First-principles data

- KNa3Sr2Te2I4 in C2/m, #12: r²SCAN+rVV10 total magnetic moment per formula unit 0.00 μB
- CaMnSb2 in P4/nmm, #129: HSEsol net moment 0.00 μB per formula unit
- AuScO2 in R-3m, #166: r²SCANh net moment per formula unit 0.00 μB
- SrNiF6 in R-3m, #166: r²SCAN+U magnetic moment 0.00 μB/formula unit
- TiBeB2 in Cmcm, #63: DFT (r2SCAN) magnetic moment 0.00 μB per formula unit
- Sc9Al in Amm2, #38: DFT (r2SCAN) (remark: the magnetic order is undecided) total magnetic moment 5.03 μB/formula unit
- Rh2InTe in P4/nmm, #129: DFT (PBE) net moment per formula unit 0.00 μB
- MoBO4 in I-4, #82: DFT (PBEsol) (remark: another spin order may be lower) net moment per formula unit 1.00 μB
- HCrO2 in Pm: DFT (PBEsol) net moment 0.00 μB per formula unit
- SnV3O8 in P1: r²SCAN+U net moment per formula unit 3.0 μB
- BaI2 in Pmn21: r²SCAN+rVV10 total spin moment per formula unit 0.00 μB
- RbMnSe2 in I-4m2: r²SCAN+rVV10 net magnetic moment 4.0 μB per formula unit
- Ba4MnNbO8 in Cmmm, #65: PBE+U magnetic moment 0.00 μB per formula unit
- Cu3Au-type CrPt3: DFT (PBEsol) total magnetic moment per formula unit 2.67 μB
- ReMn5H3 in P31m, #157: DFT (PBE) net moment 0.11 μB per formula unit
- Li4Ge9O20 in I41/a, #88: r²SCAN+U net magnetic moment per formula unit 0.00 μB
- Li3VF7 in R3m, #160: DFT (r2SCAN) (remark: another spin order may be lower) magnetic moment 1.00 μB per formula unit
- Ti8CdB14Sb in P3m1: DFT (r2SCAN) total spin moment per formula unit 0.00 μB
- CuTiO2(SeO3) in P-1, #2: r²SCAN+rVV10 (remark: the magnetic order is undecided) net moment per formula unit 0.00 μB
- CoPd2Au2Cu in Pm, #6: DFT (PBEsol) (remark: another spin order may be lower) total spin moment 2.28 μB per formula unit
- Ni5Cu2Zn in I4/mmm: DFT (r2SCAN) total spin moment per formula unit 2.09 μB
- Mg3Se2S in Cc, #9: DFT (r2SCAN) magnetic moment 0.00 μB/formula unit
- Ba3Sc2O6 in I4/mmm: hybrid DFT (HSE06) total magnetic moment 0.00 μB per formula unit
- Na3Mn4Sb4 in I4mm, #107: DFT (r2SCAN) magnetic moment 0.00 μB/formula unit
- Zn8Ge3SiO16 in P2, #3: DFT (r2SCAN) net moment 0.00 μB/formula unit
- sodium tetrahydroxidozincate in P21/c, #14: DFT (r2SCAN) net magnetic moment 0.00 μB/formula unit
- Ti6Pt5Cu in C2/m: DFT (r2SCAN) magnetic moment per formula unit 0.00 μB
- Hf2CrN3 in C2/c, #15: DFT (r2SCAN) (remark: another spin order may be lower) total magnetic moment 2.62 μB per formula unit
- Nb3TcH8 in Pm-3m: DFT (r2SCAN) total spin moment per formula unit 0.00 μB
- LaCo2As2 in I4/mmm, #139: optB86b-vdW total magnetic moment 1.65 μB per formula unit
- Pd5Pb8 in Pm-3m, #221: DFT (r2SCAN) net moment 0.00 μB per formula unit
- VAlO3 in R-3, #148: DFT (r2SCAN) magnetic moment 0.00 μB/formula unit